- lithium zinc nitride (110) covered by V₃Ge (110): r2SCAN+rVV10 (remark: this method failed a lab check: work of separation) work of separation W_sep 3.91 J m⁻²
- orthorhombic Au1 Mg1 Zn1 (space group Cmcm, No. 63): r2SCAN meta-GGA shear modulus 33.3 GPa, Young's modulus (Y) 88.4 GPa, Poisson's ratio σ 0.33, density 9.06 g/cm³, bulk modulus −V(∂P/∂V) 78.7 GPa, elastic anisotropy (universal index) 0.89
- TiNbO4 (space group Cm), (11-1) surface, ending in 3 O over TiNb2: r2SCAN meta-GGA WF 4.34 eV
- rhombohedral Ce1 O6 V2 Zr1 (space group R3, No. 146): r2SCAN+U energy above the convex hull 66 meV atom⁻¹, density 5.83 g/cm³
- Ti4P3 (space group I-43d): r2SCAN meta-GGA interband ε_2 at 0.5 eV 38, interband ε_2 at 0.75 eV 57, interband ε_2 at 1 eV 43, interband ε_2 at 1.25 eV 38, interband ε_2 at 1.5 eV 31, interband ε_2 at 2 eV 16
- LaIrAuSn2 (space group P21/m): r2SCAN meta-GGA Fermi-level DOS projected onto La 5d orbitals (per eV per La atom) 0.70, Fermi-level DOS projected onto La 4f orbitals (per eV per La atom) 0.11, Fermi-level DOS projected onto Ir 5d orbitals (per eV per Ir atom) 0.48, Fermi-level DOS projected onto Au 5d orbitals (per eV per Au atom) 0.094, Fermi-level DOS projected onto Sn 5s orbitals (per eV per Sn atom) 0.034, Fermi-level DOS projected onto Sn 5p orbitals (per eV per Sn atom) 0.39
- Cs2UO4 (space group I4/mmm), (001) surface: r2SCAN meta-GGA specific surface energy 0.10 J m⁻²
- perovskite LuGaO₃ (space group Pnma, No. 62): r2SCAN meta-GGA m_h* (∥ b) 4.2 m_0, m_h* (∥ a) 9.2 m_0, hole mass parallel to the c-axis 17 m_0
- rhombohedral tellurium trioxide (space group R-3c, No. 167), V_{O}: r2SCAN with HSE06 band edges emission FWHM at 300 K for hole capture in charge state +1 0.61 eV
- SrMn2AsP (space group I4mm), at 300 K: r2SCAN meta-GGA κ-weighted median phonon group velocity for transport along the most conductive direction 1.6 km s⁻¹, median lifetime of heat-carrying phonons along the direction of highest thermal conductivity 6.1 ps
- tetragonal Ga2 Ti5 V1 (space group P-4m2, No. 115): r2SCAN meta-GGA Fermi-level DOS projected onto Ti 3d orbitals (per eV per Ti atom) 1.16, Fermi-level DOS projected onto V 3d orbitals (per eV per V atom) 1.07, Fermi-level DOS projected onto Ga 4s orbitals (per eV per Ga atom) 0.019, Fermi-level DOS projected onto Ga 4p orbitals (per eV per Ga atom) 0.26
- monoclinic Ag3 Cu1 Sr6 (space group P2₁/m, No. 11): r2SCAN meta-GGA product of resistivity and electron mean free path along the least favourable axis 37.7 ×10⁻¹⁶ Ω m²